According to Meep, on r²SCAN+U with the gap of HSE06, TbFeO3 [Pnma] has a wire-grid extinction ratio at 365 nm of 0.3 dB and a wire-grid transmittance at 365 nm of 96 %.
At the DFT-r2SCAN level, CaCrNiAs2 [I-4m2] shows a site moments (Cr) of 2.61 μB, a site moments (Ni) of -0.56 μB and a site moments (As) of -0.14 μB.
At the HISS level, Ba2Au [Amm2] shows a calculated band gap of 0.0 eV.
According to r²SCAN+rVV10, C26H22Ag2F14O4S2 [P-1] has a calculated band gap of 3.4 eV.
At the DFT-r2SCAN level, Sr2BiRuO6 [C2/m] shows a density of 6.75 g/cm³, an energy above competing phases of 35 meV/atom and a cohesive energy of 4.95 eV/atom.
According to r²SCAN+rVV10, C7H9Cl4Hg2NO [P-1] has a field gradient Vzz (N) of -3.04 ×10²¹ V/m², a quadrupole coupling size (N) of 1.50 MHz, a highest NQR line (N) of 1.23 MHz, a field gradient Vzz (O) of -16.0 ×10²¹ V/m² and a field gradient's asymmetry (O) of 0.96.
According to HISS, NiPt5Fe2 [I4/mmm] has a density of states within about 0.2 eV of the Fermi level of 0.287 states/eV per atom, a spin polarisation near the Fermi level of -11.06 % and a largest spin moment on one atom of 3.618 μB.
According to r²SCAN+rVV10, CuPCl [R-3m] has a calculated band gap of 0.2 eV.
At the DFT-r2SCAN level, HfZrFeSi2 [C2/m] shows a nearest neighbours (Fe–Si) of 2.27 Å, a nearest neighbours (Zr–Si) of 2.70 Å and a nearest neighbours (Hf–Si) of 2.74 Å.
According to MS-PBEl, TaAu3 [Fm-3m] (remark: doubtful: it includes the strain energy of another functional's geometry) has a formation energy of 0.0 eV per atom.
According to DFT-r2SCAN, the (01-12) surface of ZnHfN2 [P3m1] has a surface energy of 1.5 J/m².
At the DFT-r2SCAN level, Zr4AlSnC2 [P-6m2] shows a permittivity at 633 nm (ε1) of 2.6 and a permittivity at 633 nm (ε2) of 15.
According to DFT-HSE06, ZnIn2SnO6 [R3] has a calculated least direct gap of 3.00 eV and a calculated band gap with spin-orbit coupling of 2.97 eV.
At the DFT-r2SCAN level, ZrPdPt4 [Cmcm] shows a bulk modulus of 232 GPa.
At the r²SCANh level, Sc2(SeO3)2(SeO4) [P21/c] shows a static dielectric constant of 9.
At the r²SCAN+U level, a (111)-oriented Mg3MnO2(BO3)2 surface [C2/m] (O termination above half a layer of Mg2B2, O, O, O and MgMn) shows an outer atoms move out from slab middle (O) of -0.13 Å.
According to r²SCAN+rVV10 with HSE06 band edges, Ia-3 Dy2O3(110) on R-3m RbDyS2(11-20) (remark: 4f levels left out) has a valence offset (film less substrate) of -1.44 eV and a conduction offset (film less substrate) of 0.91 eV.
At the DFT-r2SCAN level, La2NbRh4As3 [P-4m2] shows a permittivity at 633 nm (ε1) of 9.1 and a permittivity at 633 nm (ε2) of 18.
At the DFT-HSE06 level, LiTa3O8 [C2/c] shows a formation energy of -2.9 eV per atom.
At the DFT-r2SCAN level, La3Rh2B2P3 [I4/mmm] shows a formation energy of -1.2 eV per atom.
At the HSE06 + SOC level, MgGaAlTe4 [I-4] shows a undoped Seebeck coefficient (a, 900 K) of -349 μV/K and a undoped Seebeck coefficient (c, 900 K) of -381 μV/K.
According to DFT-r2SCAN, FeCoNiGa [F-43m] has a shear modulus of 80 GPa and a Young's modulus of 210 GPa.
At the r²SCAN+rVV10 level, K2Cu2NpTe4 [C2/m] shows an electrons per atom (filled shells, K 3p) of 6.0, a band centre from the valence band top (filled shells, K 3p) of -14.56 eV, an electrons per atom (filled shells, Cu 3d) of 9.8, a band centre from the valence band top (filled shells, Cu 3d) of -2.28 eV, an electrons per atom (filled shells, Np 6d) of 2.4 and an electrons per atom (filled shells, Np 5f) of 4.1.
At the DFT-PBEsol level, HfZrN [P3m1] shows a lowest optical phonon at the zone centre (negative if imaginary) of 131.6 cm⁻¹, a resistivity from phonons at 300 K (in the basal plane) of 58.75 μΩ cm, a resistivity from phonons at 300 K (along c) of 49.92 μΩ cm, an electron-phonon coupling constant λ of 0.791 and an electrons' mean free path at 300 K of 2.122 nm.